Simulation summary

compound; space group; functional; result
AgGeIrO6; C2/c; r²SCAN; elastic constant (C46) 10.6 GPa
triclinic PdTi2S6; P-1; r2SCAN+rVV10; "elastic constant (C44) 19.5 GPa; elastic constant (C55) 28.0 GPa; elastic constant (C66) 12.4 GPa; elastic constant (C14) -0.8 GPa; elastic constant (C15) 2.2 GPa; elastic constant (C16) -0.5 GPa"
Hf2ZrSn; Cmcm; r²SCAN; "elastic constant (C11) 152 GPa; elastic constant (C12) 64.1 GPa; elastic constant (C13) 90.8 GPa; elastic constant (C22) 234 GPa; elastic constant (C23) 64.4 GPa; elastic constant (C33) 149 GPa"
trigonal BaZnMnF6; P312; r2SCAN+U; "elastic constant (C11) 94.2 GPa; elastic constant (C12) 57.4 GPa; elastic constant (C13) 49.1 GPa; elastic constant (C33) 73.4 GPa; elastic constant (C44) 29.7 GPa; elastic constant (C15) 11.5 GPa"